[rev-vdW-DF2] Bi1 Ge2 Sb3 Te8 (space group R3m): unit cell volume (hexagonal axes) = 1324 Å³, number of atoms in the cell = 42
[r2SCAN+D3(BJ)] C4 N5 S3 (space group P1̄): unit cell volume (Z = 2) = 324.4 Å³
[BEEF-vdW] AgSc2In (space group P4/mmm): unit cell volume = 87.70 Å³, number of formula units Z = 1
[PBE+D3(BJ)] In2 S1 Se1 (space group P3m1): unit cell volume = 443.5 Å³, number of atoms in the cell = 16, volume per atom = 27.72 Å³
[PET-OMat-S+D3(BJ) (machine-learned potential)] S5 Se3 Sn4 (space group P3m1): unit cell volume = 286.0 Å³, number of formula units Z = 1
[r²SCAN] cubic perovskite SrNbO3 (space group Pm-3m): unit cell volume (5 atoms) = 65.85 Å³, volume per atom = 13.17 Å³
[r²SCAN] YPd2Al3 (space group P6/mmm): unit cell volume (Z = 1) = 104.6 Å³
[r²SCAN] PtFeCo6 (space group Cmmm): unit cell volume = 186.7 Å³, number of formula units Z = 2
[r2SCAN+SOC] Nb₅Mo₄ intermetallic (space group P3̄m1): unit cell volume (9 atoms) = 151.3 Å³, volume per atom = 16.81 Å³
[r2SCAN+U+rVV10] KTiI3 (space group P1): unit cell volume = 1150 Å³, number of formula units Z = 6
[r²SCAN] CoAl₂ intermetallic (space group P4/mmm): unit cell volume (Z = 1) = 43.86 Å³, volume per atom = 14.62 Å³
[r2SCAN+rVV10] Ag1 As1 Ge2 Se6 (space group C2/c): unit cell volume (Z = 4) = 1004 Å³
[MACE-MPA-0 (machine-learned potential)] Al1 O4 Sb1 (space group P3₁21): unit cell volume (18 atoms) = 283.5 Å³
[GGA-PBEsol] tantalum hafnium boride (Ta₄HfB₆) (space group P2/m): unit cell volume (Z = 1) = 117.9 Å³, volume per atom = 10.72 Å³
[optB88-vdW] niobium tungsten molybdenum selenide (NbWMo₂Se₈) (space group Imm2): unit cell volume (24 atoms) = 521.6 Å³, volume per atom = 21.73 Å³
[r²SCAN] lutetium platinum nitride (Lu₂PtN₂) (space group I4/mmm): unit cell volume = 139.7 Å³, number of formula units Z = 2, volume per atom = 13.97 Å³
[HSE] In1 Li1 O7 P2 (space group P2₁): unit cell volume = 282.3 Å³, number of formula units Z = 2
[r2SCAN+rVV10] Ta (space group Fm3̄m): unit cell volume (4 atoms) = 74.26 Å³
[r²SCAN] Ge2 Ni1 Si2 V3 (space group Pmm2): unit cell volume (Z = 1) = 106.6 Å³
[SevenNet-l3i5 (machine-learned potential)] Ba1 O1 S1 Zn1 (space group P6₃mc): unit cell volume = 178.0 Å³, number of atoms in the cell = 8
[r²SCAN] Y2Sc4In3C3 (space group C2/c): unit cell volume = 943.2 Å³, number of formula units Z = 4, volume per atom = 19.65 Å³
[GGA-PBEsol] wurtzite BAs: unit cell volume (4 atoms) = 54.11 Å³, volume per atom = 13.53 Å³
[PBE0] chalcopyrite CuAlTe₂: unit cell volume = 441.9 Å³, number of atoms in the cell = 16
[RPBE+D3] C2 Si1 Sn1 (space group R3m): unit cell volume (hexagonal axes) = 159.8 Å³, number of formula units Z = 3, volume per atom = 13.32 Å³
[r²SCAN] chalcopyrite ZnSiP₂ (space group I4̄2d): unit cell volume = 302.6 Å³, number of atoms in the cell = 16, volume per atom = 18.92 Å³
[PBE+D3(BJ)] 1T-HfSe₂ (space group P3̄m1): unit cell volume (3 atoms) = 72.59 Å³, volume per atom = 24.20 Å³
[r2SCAN+U] iron oxide (Fe₃O₄) (space group P2/m): unit cell volume (7 atoms) = 76.30 Å³
[GGA-PBEsol] Ge1 Ir2 Si1 (space group P2₁/m): unit cell volume (8 atoms) = 117.9 Å³
[r²SCAN] ScTi3N5 (space group P-1): unit cell volume = 205.6 Å³, number of formula units Z = 2
[GGA-PBEsol] palladium gold germanide (PdAuGe₂) (space group Pmn2₁): unit cell volume (8 atoms) = 138.1 Å³
[GGA-PBEsol] L12 Ni₃Pt (space group Pm3̄m): unit cell volume (Z = 1) = 46.63 Å³
[MACE-MPA-0 (machine-learned potential)] Sn3HfO8 (space group P2): unit cell volume (Z = 1) = 148.2 Å³, volume per atom = 12.35 Å³